Computed values

| Crystal | Space group | Theory | Colour CIELAB (L*) | Colour CIELAB (a*) | Colour CIELAB (b*) | Colour CIELAB (C*) |
|---|---|---|---|---|---|---|
| BaMgRhIn3 | Pmma | DFT-r2SCAN | 79 | 1 | 2 | 2 |
| orthorhombic Pd-Pt-Sn compound Pd2PtSn2 | Cmc2_1, No. 36 | DFT-r2SCAN | 80 | -2 | 4 | 5 |
| orthorhombic Sc-Ni-Al compound Sc2NiAl | Pmm2, No. 25 | DFT-r2SCAN | 74 | -1 | -4 | 4 |
| tetragonal Ni-Cu-Zn compound NiCuZn2 | P4/mmm, No. 123 | DFT-r2SCAN | 77 | -4 | 1 | 4 |
| Pd2AuSn2 | P3m1 | DFT-r2SCAN | 83 | 1 | 9 | 9 |
| tetragonal Pt5InTe (platinum indium telluride) | P4/mmm, No. 123 | DFT-r2SCAN | 85 | -2 | 8 | 8 |
| antiperovskite Dy3AlC | - | DFT-r2SCAN | 74 | 3 | -7 | 7 |
| VCoNiZn | P4mm | DFT-r2SCAN | 78 | 1 | -1 | 1 |
| orthorhombic NiPd3Sb2 (nickel palladium antimonide) | Cmc2_1, No. 36 | DFT-r2SCAN | 80 | 2 | 4 | 4 |
| monoclinic Y-Ag-Zn compound YAg4Zn | C2/m, No. 12 | DFT-r2SCAN | 82 | 0.00 | 5 | 5 |
| orthorhombic SmPd2Si (samarium palladium silicide) | Pnma, No. 62 | DFT-r2SCAN | 78 | -2 | 8 | 8 |
| orthorhombic Cu-Au-In compound CuAu5In2 | Pbam, No. 55 | DFT-r2SCAN | 87 | 1 | 6 | 6 |
| Ca2CuN2 | I4/mmm | DFT-r2SCAN | 49 | -4 | -11 | 12 |
| cubic Y-In compound Y7In | Fm-3m, No. 225 | DFT-r2SCAN | 79 | 2 | 8 | 9 |
| orthorhombic Cr-Fe-Ir compound CrFeIr2 | Pmmm, No. 47 | DFT-r2SCAN | 84 | 0.00 | 1 | 1 |
| tetragonal Ti-Mn-Fe compound TiMnFe2 | P4/mmm, No. 123 | DFT-r2SCAN | 78 | 1 | -1 | 1 |